First-principles data

[r²SCAN] Ta6W5Ru (Immm): unit-cell volume (24 atoms) = 398.4 Å³